Computed values

Formula	Symmetry	Theory	Result
HfNiSi	I4/mmm	GGA-PBEsol	ρ(300 K) 19.1 uOhm cm
dicalcium silicide (011) covered by ferroelectric orthorhombic zirconia(110)	-	r²SCAN+rVV10	work of separation W<sub>sep</sub> 1.88 J m⁻²; d<sub>min</sub> (film–substrate) 2.15 Å; interfacial dipole energy -0.62 eV
Cd5SeS4	R3m	r²SCAN+rVV10	C<sub>11</sub> 87.7 GPa; C<sub>12</sub> 50.1 GPa; C<sub>13</sub> 44.9 GPa; C<sub>33</sub> 93.4 GPa; C<sub>44</sub> 13.4 GPa; C<sub>14</sub> -7.3 GPa
CrAl<sub>4</sub>	I4/m	r²SCAN	bandwidth of hyperbolic dispersion 0.00 eV; mean ε2 over 800–2500 nm (interband only, no Drude term) 59